DFT results

Compound; Symmetry; Method; Result
Cs3Er2Br9; R-3c; r2SCAN+rVV10; "maximum phonon frequency 210 1/cm; highest zone-centre LO frequency 210 1/cm; average phonon frequency 88 1/cm; Debye temperature from the mean phonon frequency 168 K; largest gap in the phonon spectrum 20 1/cm; zero-point vibrational energy (ZPVE) 16.3 meV/atom"
monoclinic SrMg2Zn2; C2/m; r²SCAN; formation energy -0.15 eV per atom
rhombohedral RbBiBe2Cl8; R-3; r2SCAN shifted to the HSE06 gap + spin-orbit coupling; "E_onset (direct absorption, α = 1/μm) 3.41 eV; theoretical absorption edge offset above E_g 0.06 eV; E_onset (direct absorption, α = 10/μm) 3.45 eV; α_direct at λ = 589 nm 0.00 per μm; maximum theoretical PV efficiency for a 0.5-micrometer-thick absorber (direct absorption only) 1.6 %"
rhombohedral Rb3AgS2; R-3c; r2SCAN+rVV10; "in-plane (ab) electron effective mass 0.58 m_0; electron effective mass along c 0.30 m_0"